r2SCAN gives LaNi2Ga2 (P4/nmm, #129) a L* value of 80, a redness (a*) of 1, a CIELAB b* (+ yellow, − blue) of 9 and a C*ab of 9.
r2SCAN+rVV10 gives a film of Ag(111) on CuAl2(110) a W_sep of 2.39 J m⁻², a minimum atom–atom distance between film and substrate of 2.61 Å and a contact potential difference (CPD) of 0.19 eV.
r2SCAN gives Fe2CoNi5 (Pbam, #55) a Fermi-level DOS projected onto Fe 3d orbitals (per eV per Fe atom) of 0.17, a Fermi-level DOS projected onto Co 3d orbitals (per eV per Co atom) of 0.36 and a Fermi-level DOS projected onto Ni 3d orbitals (per eV per Ni atom) of 0.35.
r2SCAN predicts that Ti2GeO6 (P42/mnm, #136) has a magnetic moment per atom of 0.00 μB/atom.
r2SCAN gives La2ZnRhO6 (R-3, #148) a crystallographic density Dx of 7.29 g cm⁻³.
r2SCAN + SOC predicts that CB electrons in Ag6SeSF2 (P1, #1) (remark: The undoped crystal's own electrons and holes change the coefficient by 10 μV/K or more up to 10¹⁸ per cm³ at 900 K, and the second set's often at heavier doping and lower temperature too. Those values hang on the gap, and on giving electrons and holes the same relaxation time. r2SCAN usually makes a gap too narrow. HSE06 gives these bands a gap of 1.28 eV) has a thermoelectric power (TEP) at 300 K with doping of 1e+18 per cubic centimetre of -388 μV K⁻¹, a thermoelectric power (TEP) at 300 K with doping of 1e+19 per cubic centimetre of -199 μV K⁻¹ and a thermoelectric power (TEP) at 300 K with doping of 1e+20 per cubic centimetre of -64 μV K⁻¹.
r2SCANh predicts that Y2O2(O2) (P-3m1, #164) has an optical dielectric constant of 3.56, a lowest Γ-point optical vibrational wavenumber of 63 cm^-1 and an ω_max(Γ) with LO–TO splitting of 955 cm^-1.
HSE06 predicts that Mg6ZnVO8 (P4/mmm, #123) has an optical dielectric constant of 3.38, a real part of the refractive index of 1.84, an optical birefringence of 0.026, a below-gap reflectance of 0.087 and an electronic contribution to the polarizability of 16.0 Å³ per formula unit.